DFT results

crystal & symmetry & system & theory & remark & result \\
\hline
CrIr2Al8 & Immm & - & DFT (r2SCAN) & - & calculated VBM–CBM gap 0.00 eV \\
rubidium hexachlorotechnetate(IV) (Rb$_{2}$TcCl$_{6}$) & I4/mmm & - & r²SCAN+rVV10 & - & ΔE to next VB (same spin) 0.14 eV \\
YTa2N4 & Pnma & slab: large & DFT (r2SCAN) & - & E$_{ads}$(H) − E$_{ads}$(OH) (r²SCAN) 1.66 eV \\
C$_{7}$H$_{5}$Br$_{2}$NO$_{2}$ & P$\bar{1}$ & - & r²SCAN+rVV10 & - & CBM effective mass 11.00 m_e \\
Rb$_{3}$AcU$_{2}$O$_{9}$ & P$\bar{3}$m1 & - & DFT (r2SCAN) & - & number of electrons in occupied 6d states per U atom 1.8; occupied U 6d band center relative to the valence band maximum -2.97 eV; number of electrons in occupied 5f states per U atom 2.5; occupied U 5f band center relative to the valence band maximum -1.85 eV; number of electrons in occupied 2p states per O atom 4.7; occupied O 2p band center relative to the valence band maximum -1.84 eV \\
Rb$_{3}$Sc$_{2}$NpTe$_{6}$ & C2/m & - & r²SCAN+rVV10 & - & magnetization M 0.00 Bohr magnetons per atom \\
Sc$_{3}$WZn$_{2}$ & P4/mmm & - & r²SCAN+D3(BJ)-ATM & - & density of states within about 0.4 eV of the Fermi energy 1.022 states/eV per atom \\
Y$_{2}$Fe$_{2}$B$_{2}$CN & P4mm & - & DFT (r2SCAN) & - & maximum integrated spin magnetization within an atomic sphere 2.18 Bohr magnetons \\
Cd2Sn2SbP3 & C2 & Al on Sn's site, in the growth that favours it most & r²SCAN+rVV10 with HSE06 band edges & - & formation energy E$_{f}$ of the defect with charge 0 for a Fermi level at the top of the valence band 0.97 eV; formation energy E$_{f}$ of the defect with charge -1 for a Fermi level at the top of the valence band 1.00 eV \\
amorphous Sb26Ge12Te62 & - & - & r²SCAN+rVV10 & a learned potential made the glass & mass density (ρ) 5.695 g/cc; elastic modulus (E) 21.684 GPa; average atomic coordination 2.680; mean bond length ⟨d⟩ 2.827 Å; formation energy 0.024 eV per atom \\
ZrTeSeS & P2$_{1}$/m & - & r²SCAN+rVV10 & - & 1D u$_{rms}$(Zr) at 298 K 0.088 Å; 1D u$_{rms}$(Te) at 298 K 0.102 Å; 1D u$_{rms}$(Se) at 298 K 0.104 Å; 1D u$_{rms}$(S) at 298 K 0.089 Å \\
barylite-1O (BaBe$_{2}$Si$_{2}$O$_{7}$) & - & Ni substituting for Be, Δμ at the growth limit of lowest defect ΔH$_{f}$ & r²SCAN with HSE06 band edges & - & formation energy E$_{f}$ of the defect with charge 0 for a Fermi level at the top of the valence band 1.09 eV; formation energy E$_{f}$ of the defect with charge -1 for a Fermi level at the top of the valence band 6.11 eV; formation energy E$_{f}$ of the defect with charge -2 for a Fermi level at the top of the valence band 12.04 eV; formation energy E$_{f}$ of the defect with charge -3 for a Fermi level at the top of the valence band 19.71 eV \\
AgAl$_{4}$(0001) surface & R$\bar{3}$m & - & the study of adsorption in HSE06 (starting from r²SCAN's structures) & - & O adsorption energy (HSE06) -1.95 eV \\
ZnNi$_{9}$O$_{10}$ & P$\bar{1}$ & - & r²SCAN+U & - & modulus of rigidity 104 GPa; elastic modulus (E) 267 GPa; transverse contraction ratio 0.29; calculated density 6.80 g/cc; incompressibility K 211 GPa; universal anisotropy factor A$_{U}$ 0.11 \\
Ag2AlCr2S6 & C2/m & - & DFT (r2SCAN) & - & ⟨q$_{Bader}$⟩(Ag) 0.40 e; ⟨q$_{Bader}$⟩(Al) 2.38 e; ⟨q$_{Bader}$⟩(Cr) 1.42 e; ⟨q$_{Bader}$⟩(S) -1.00 e \\
BaAl2Te4 & I422 & - & r²SCAN+rVV10 and r²SCAN & - & elastic constant C$_{11}$ 40.1 GPa; elastic constant C$_{12}$ 17.5 GPa; elastic constant C$_{13}$ 16.7 GPa; elastic constant C$_{33}$ 66.9 GPa; elastic constant C$_{44}$ 20.0 GPa; elastic constant C$_{66}$ 15.0 GPa \\